Computed values

With r2SCAN+U, we obtain for Tc2FeTlO8 [P-1] a Fe-site μ_spin magnitude (incl. SOC) of 3.45 Bohr magnetons, a Tc-site μ_spin magnitude (incl. SOC) of 0.20 Bohr magnetons and a total spin moment M_spin with spin–orbit coupling (SOC) of 3.00 μB per formula unit. Calculations on AuGdTe2 [P-421m] with r2SCAN+rVV10 shifted to the HSE06 gap yield a zero-frequency electronic refractive index of 3.47, a high-frequency dielectric constant of 12.1, a 589 nm refractive index of 4.42, a birefringence Δn at long wavelengths of 0.186, a birefringence (λ = 589 nm) of 0.372 and a direct optical absorption onset E_onset at 1 μm⁻¹ of 0.92 eV. Calculations on AlNb5Sb2 [I4/mcm] with DFT-r2SCAN yield a G-modulus of 94.3 GPa, an E of 239 GPa, a Poisson's ratio of 0.27, a density ρ of 8.30 g/cc, a bulk modulus (K) of 171 GPa and a universal anisotropy index (5G_V/G_R + K_V/K_R − 6) of 0.05. With DFT-HSE06, we obtain for the (110) surface plane of SnZn2GeP4 [I-4] (top layer ZnSnP2, then P, from the bulk band edges) a conduction band minimum below the vacuum level of 3.7 eV.